Calculated properties

Q: What does DFT (PBEsol) give for SnNa2SeTe (P2_1/m, no. 11)?
A: The median energy of optical transitions is 3.068 eV.

Q: What does DFT (PBEsol) give for Cu2YbBaSe2F2 (P4mm, no. 99)?
A: The median energy of optical transitions is 5.101 eV.

Task: estimate the DFT (r2SCAN) result for Al4CO4 (Cmc21) (+1% uniaxial strain along [100], other dimensions held).
Answer: median energy of optical transitions 9.692 eV, elastic strain energy 1.050 meV/atom and uniaxial stress (+ tensile, − compressive) 2.986 GPa

Task: estimate the hybrid DFT (HSE06) result for SnMg2GeO6 (C2/m, no. 12) (1/1 superlattice).
Answer: median energy of optical transitions 11.84 eV

Task: estimate the LAK result for Li3AsO4 (P-43n) (+3% biaxial strain in the (001) plane).
Answer: median energy of optical transitions 11.23 eV

Q: What does DFT (r2SCAN) give for HgSrF4 (P4/mmm, no. 123)?
A: The median energy of optical transitions is 12.06 eV.